First-principles data

With GGA-PBEsol, we obtain for magnesium selenide (MgSe) [P4$_2$/mnm, No. 136] a computed band gap of 2.50 eV. As measured, MgSe (zinc blende, F-43m) has a band gap of 4.05 eV (300 K). With r²SCAN, we obtain for CaCu$_2$GaSi [Imm2, No. 44] a mean Bader basin volume (Ca) of 13.3 Å³, a mean Bader basin volume (Cu) of 16.7 Å³, a mean Bader basin volume (Ga) of 17.2 Å³ and a mean Bader basin volume (Si) of 20.2 Å³. With r2SCAN+U+rVV10, we obtain for MnSn$_2$F$_6$ [C2/c, No. 15] an effective density of valence states at 300 K of 7.4e+19 per cm³, a distance to the next valence band of its spin of 0.24 eV and a distance to the valence top of the other spin of 0.38 eV. Calculations on YNiF$_5$ [C2/c, No. 15] with r2SCAN+U yield a volume of 14.3 Å³ per atom.